DFT results

DFT (PBEsol) predicts that TaN (space group P-62m) has a Drude ħω_p (rms average over x, y and z) of 3.266 eV, a Drude plasma frequency for light polarized in the basal plane of 3.262 eV, an ω_p ∥ c of 3.276 eV, a mean ρ_0 × λ over crystal directions of 34.35 10⁻¹⁶ Ω m², a basal-plane ρλ of 33.38 10⁻¹⁶ Ω m² and a c-axis resistivity–mean free path product of 36.47 10⁻¹⁶ Ω m².